When Mo3Se4TeS (No. 8) is calculated with rVV10, the frequency of the lowest Γ-point optical mode (negative values denote imaginary frequencies) is -35.82 cm-1.